DFT results

Calculations on P in Pt at 800 K with r2SCAN yield a solute segregation energy at the strongest trapping site of -2.202 eV and a solute relaxation volume of 1.052 Å3.